Computed values

hexagonal MgPdY (P6̄2m); r²SCAN; electron phonon coupling lambda: 0.66; three lowest branches share of lambda: 27 %; superconducting temperature: 2.6 K; superconducting temperature anisotropic: 2.8 K; superconducting temperature by McMillan's formula: 2.9 K; superconducting temperature by Allen and Dynes formula: 3.0 K
trigonal Ge₇Nb₁₀ (P3̄1m); r²SCAN; electron phonon coupling lambda: 0.53; three lowest branches share of lambda: 12 %; superconducting temperature: 1.8 K; superconducting temperature anisotropic: 1.8 K; superconducting temperature by McMillan's formula: 2.0 K; superconducting temperature by Allen and Dynes formula: 2.0 K
orthorhombic La₃Ru (Pnma); r²SCAN; electron phonon coupling lambda: 1.17; three lowest branches share of lambda: 16 %; superconducting temperature: 5.9 K; superconducting temperature anisotropic: 6.1 K; superconducting temperature by McMillan's formula: 5.8 K; superconducting temperature by Allen and Dynes formula: 6.2 K
WRh3 (P63/mmc); r²SCAN; electron phonon coupling lambda: 0.41; three lowest branches share of lambda: 12 %; superconducting temperature: 0.49 K; superconducting temperature anisotropic: 0.60 K; superconducting temperature by McMillan's formula: 0.54 K; superconducting temperature by Allen and Dynes formula: 0.55 K
orthorhombic CaIn₂Pt (Cmcm); r²SCAN; electron phonon coupling lambda: 0.31; three lowest branches share of lambda: 27 %; superconducting temperature: 0.00 K; superconducting temperature anisotropic: 0.00 K; Sommerfeld coefficient with phonon enhancement: 4.9 mJ/(K² mol of formula units); states of both spins at Fermi level: 0.39 per eV per atom
Ba3Ti2O6 (I4/mmm); r²SCAN; electron phonon coupling lambda: 0.30; three lowest branches share of lambda: 7 %; superconducting temperature: 0.00 K; superconducting temperature anisotropic: 0.00 K; Sommerfeld coefficient with phonon enhancement: 7.7 mJ/(K² mol of formula units); states of both spins at Fermi level: 0.23 per eV per atom
hexagonal GaPtTh (P6̄2m); PBEsol with spin–orbit coupling; electron phonon coupling lambda: 0.25; three lowest branches share of lambda: 31 %; superconducting temperature: 0.00 K; superconducting temperature anisotropic: 0.00 K; Sommerfeld coefficient with phonon enhancement: 3.1 mJ/(K² mol of formula units); states of both spins at Fermi level: 0.36 per eV per atom
cubic GePtSr (P2₁3); PBEsol with spin–orbit coupling; electron phonon coupling lambda: 0.20; three lowest branches share of lambda: 19 %; superconducting temperature: 0.00 K; superconducting temperature anisotropic: 0.00 K; Sommerfeld coefficient with phonon enhancement: 1.6 mJ/(K² mol of formula units); states of both spins at Fermi level: 0.19 per eV per atom
cubic Cu₂HfIn (Fm3̄m); PBEsol with spin–orbit coupling; electron phonon coupling lambda: 0.29; three lowest branches share of lambda: 53 %; superconducting temperature: 0.00 K; superconducting temperature anisotropic: 0.00 K; Sommerfeld coefficient with phonon enhancement: 3.9 mJ/(K² mol of formula units); states of both spins at Fermi level: 0.32 per eV per atom